First-principles data

r2SCAN predicts that orthorhombic PdHfO4 (space group Pnc2) has a total spin moment per formula unit of 0.00 μB.
r2SCAN predicts that orthorhombic Pt2HfSi (space group Cmcm) has a total spin moment per formula unit of 0.00 μB.
r2SCAN gives Mn4AlGeC2 (space group P-6m2) a total spin moment per formula unit of 0.00 μB.
r2SCAN gives tetragonal UOs2B2 (space group I4/mmm) a total spin moment per formula unit of 2.06 μB.
HSE06 predicts that tetragonal CoPd3Ni4 (space group I4/mmm) has a total spin moment per formula unit of 6.24 μB.
r2SCAN gives monoclinic SnSi6 (space group C2/m) a total spin moment per formula unit of 0.00 μB.
r2SCAN+U gives calcite-type iron(III) borate a total spin moment per formula unit of 0.00 μB.
PBEsol gives As2FeAlO6 (space group C2/m) (remark: doubtful; another spin order may be lower) a total spin moment per formula unit of 2.40 μB.
r2SCAN+U predicts that hexagonal Sr2FeCrO5 (space group P63/mmc) has a total spin moment per formula unit of 0.00 μB.
r2SCAN+U gives orthorhombic BaCu2O3 (space group Cmmm) a total spin moment per formula unit of 0.00 μB.
r2SCAN+rVV10 gives RuIn15Sb16 (space group I-4m2) a total spin moment per formula unit of 0.00 μB.
r2SCAN+rVV10 gives monoclinic In2GaTe4Br (space group C2) a total spin moment per formula unit of 0.00 μB.
r2SCAN gives hexagonal Ca2Pt3Sn (space group P6/mmm) a total spin moment per formula unit of 0.00 μB.
PBEsol gives ReWS3Se (space group P3m1) a total spin moment per formula unit of 0.28 μB.
r2SCAN predicts that hexagonal TiOsSi (space group P-62m) has a total spin moment per formula unit of 0.00 μB.
WC gives cubic Co7Al (space group Fm-3m) a total spin moment per formula unit of 10.18 μB.